Formula & Space group & Functional & Volume of the unit cell [Å³] & Number of formula units Z \\
\hline
In$_4$As$_3$Sb & Amm2, #38 & PBEsol+D3 & 475.6 & 2 \\